Computed values

Na2AgAsS4 [I-4, no. 82]; PBEsol; conventional cell volume (Z = 2) 362.4 Å³; volume per atom 22.65 Å³